First-principles data

vdW-DF-cx predicts that Zn2Al (Cmmm) has a unit cell volume (Z = 4) of 182.1 Å³.
PBE+D3(BJ) predicts that ordered BiSbSe₀.₅S₀.₅Te₂ (Cm) has a unit cell volume (20 atoms) of 602.8 Å³.
PBEsol gives KInTe2 (I4/mcm) a unit cell volume (16 atoms) of 533.1 Å³ and a volume per atom of 33.32 Å³.
r2SCAN predicts that Ca₃In (Fm-3m) has a unit cell volume (Z = 4) of 519.5 Å³.